Computed values

Compound & Space group & Theory & Result \\
\hline
Co$_2$GaScY & No. 44 & r²SCAN & convex hull distance ΔE$_{hull}$ 137 meV per atom; E$_{coh}$ 4.42 eV per atom; DOS(E$_F$) 0.71 per eV per atom; bare Sommerfeld coefficient 8.40 mJ/(mol K²); density ρ 6.23 g/cm^3 \\
CeMgPd & No. 189 & r²SCAN & convex hull distance ΔE$_{hull}$ 0.0 meV per atom; E$_{coh}$ 3.86 eV per atom; DOS(E$_F$) 0.94 per eV per atom; bare Sommerfeld coefficient 6.66 mJ/(mol K²); density ρ 6.44 g/cm^3 \\
AgC$_2$GaNb$_4$ & No. 187 & r²SCAN & convex hull distance ΔE$_{hull}$ 106 meV per atom; E$_{coh}$ 6.27 eV per atom; DOS(E$_F$) 0.46 per eV per atom; bare Sommerfeld coefficient 8.64 mJ/(mol K²); density ρ 8.02 g/cm^3 \\
NbTa$_4$ & No. 87 & r²SCAN & convex hull distance ΔE$_{hull}$ 8 meV per atom; E$_{coh}$ 7.65 eV per atom; DOS(E$_F$) 1.29 per eV per atom; bare Sommerfeld coefficient 15.25 mJ/(mol K²); density ρ 15.04 g/cm^3; energy of formation including the spin-orbit interaction -0.003 eV per atom \\
Ni$_3$PtSi$_4$ & No. 25 & r²SCAN & convex hull distance ΔE$_{hull}$ 104 meV per atom; E$_{coh}$ 5.22 eV per atom; DOS(E$_F$) 0.25 per eV per atom; bare Sommerfeld coefficient 4.64 mJ/(mol K²); density ρ 8.24 g/cm^3; energy of formation including the spin-orbit interaction -0.423 eV per atom \\
Fe7Pd6 & Pbam & r²SCAN & convex hull distance ΔE$_{hull}$ 63 meV per atom; E$_{coh}$ 4.46 eV per atom; DOS(E$_F$) 0.45 per eV per atom; bare Sommerfeld coefficient 13.8 mJ/(mol K²); density ρ 9.72 g/cm^3 \\
Au$_4$Cu$_3$Pt & No. 12 & r²SCAN & convex hull distance ΔE$_{hull}$ 98 meV per atom; E$_{coh}$ 3.87 eV per atom; DOS(E$_F$) 0.30 per eV per atom; bare Sommerfeld coefficient 5.68 mJ/(mol K²); density ρ 16.01 g/cm^3; energy of formation including the spin-orbit interaction 0.004 eV per atom \\
AsAuBa$_6$ & No. 163 & r²SCAN & convex hull distance ΔE$_{hull}$ 47 meV per atom; E$_{coh}$ 2.91 eV per atom; DOS(E$_F$) 0.37 per eV per atom; bare Sommerfeld coefficient 6.96 mJ/(mol K²); density ρ 4.18 g/cm^3; energy of formation including the spin-orbit interaction -0.593 eV per atom \\